formula & symmetry & functional & energy difference ΔE = E(AFM) − E(FM) with both states in the same structure [meV per magnetic atom] & change in E$_{AFM}$ − E$_{FM}$ per 1% volume expansion [meV per magnetic atom] & excess volume ΔV/V of the FM configuration over the antiparallel configuration [%] & ratio of magnetic moment magnitudes, parallel to antiparallel spin order \\
\hline
rhombohedral V$_2$LiF$_6$ & No. 146 & r²SCAN+U & 8.7 & -0.23 & -0.11 & 1.00 \\
FePd3 & I4/mmm & r2SCAN meta-GGA & 125.6 & -2.14 & -0.32 & 1.15 \\